Within r2SCAN+rVV10, an anti-Ruddlesden-Popper Bi2Ba4O(001) slab (Ba termination above Bi, from the bulk band edges) is found to have a surface ionisation energy of 3.6 eV. Within r²SCAN, In2TcTh6 in P-62m, #189 is found to have an intensity reflection coefficient at 450 nm of 63 %, an intensity reflection coefficient at 550 nm of 67 %, an intensity reflection coefficient at 633 nm of 69 % and an intensity reflection coefficient at 650 nm of 70 %. Within r2SCAN with HSE06 band edges, a Ti vacancy (V_Ti) in Ti2Sr5N6 in C2/c, #15 (under the most favorable growth conditions for the defect) (remark: further charges may be stable) is found to have a formation energy in the +4 charge state with the Fermi level at the valence band maximum of 0.42 eV, a formation energy in the +3 charge state with the Fermi level at the valence band maximum of 0.82 eV, a formation energy in the +2 charge state with the Fermi level at the valence band maximum of 0.21 eV, a formation energy in the +1 charge state with the Fermi level at the valence band maximum of 1.77 eV, a formation energy in the 0 charge state with the Fermi level at the valence band maximum of 3.33 eV and a formation energy in the -1 charge state with the Fermi level at the valence band maximum of 4.85 eV. C6H11NO2 in Pna21, #33 (under 8 GPa) was studied in M06-SX, where its calculated minimum direct band gap equals 6.714 eV. Zn3NaK4F12 in Im-3m, #229 was studied in r²SCAN, where its Zn local moment equals 0.13 μ_B. Within r²SCAN, Lu3SnC in Pm-3m is found to have a bandgap calculated with spin–orbit coupling (SOC) of 0.00 eV. Within r2SCAN+D3(BJ), a neutral native I interstitial (I_i) in PbCa2I6 in P-31m, #162 (supercell size: 27 atoms) is found to have a maximum change in position of a host atom of 1.554 Å. FeCo2Al3 in I4/mmm (I4/mmm order with 56% unlike pairs) was studied in EAM (force field), where its ΔE relative to the P4/mmm configuration equals -3.241 meV atom⁻¹. Within PBEsol, IrSnNb6 in Pm-3, #200 is found to have a density of states within about 0.4 eV of the Fermi energy of 1.032 states/eV per atom, an isotropic shear modulus μ (Hill approximation) of 85.39 GPa, a modulus of elasticity (Hill average) of 224.9 GPa, a highest zone-center phonon frequency of the computed cell of 250.5 1/cm, a Poisson's ratio (Hill) of 0.317 and a speed of sound (longitudinal, polycrystalline) of 5.537 km s⁻¹. Within r2SCAN on a learned potential's paths, Ca vacancy diffusion in Ga2Ca2O5 in Ima2, #46 (ion charge: 2, path: the easiest) is found to have a diffusion energy barrier of 1.77 eV. VCu2O3 in Amm2, #38 was studied in r2SCAN+U, where its density equals 5.79 g cm⁻³, its decomposition energy ΔEd (compound minus competing phases) equals 147 meV atom⁻¹ and its N(EF) equals 0.14 per eV per atom. Within HSE06+SOC, In2SrP2 in P63/mmc, #194 is found to have an intrinsic carrier density at 600 K of 3.3e+14 per cm³ and an intrinsic carrier density at 900 K of 2.8e+16 per cm³. C32H22CuN8O4S4 in P1, #1 was studied in HSE06, where its calculated Eg equals 1.7 eV. Within HSE06+SOC, ordered Hg0.5Cd0.5Te in Cm, #8 is found to have an intrinsic electrical conductivity in the most conductive direction divided by the relaxation time at 300 K of 0.00016 ×10¹⁸ per Ω m s, an intrinsic electrical conductivity in the most conductive direction divided by the relaxation time at 600 K of 0.036 ×10¹⁸ per Ω m s, an intrinsic electrical conductivity in the most conductive direction divided by the relaxation time at 900 K of 0.26 ×10¹⁸ per Ω m s, a second-highest principal conductivity over scattering time at 300 K without doping of 0.00015 ×10¹⁸ per Ω m s, a second-highest principal conductivity over scattering time at 600 K without doping of 0.034 ×10¹⁸ per Ω m s and a second-highest principal conductivity over scattering time at 900 K without doping of 0.25 ×10¹⁸ per Ω m s. Sn3GaPt4Ca2 in P-4m2, #115 was studied in r²SCAN, where its Re(ε) at 633 nm equals -9.5 and its imaginary part of the relative permittivity at 633 nm equals 12. Within r²SCAN, cubic Lu2O3 is found to have a specific heat (300 K) of 0.256 J g⁻¹ K⁻¹.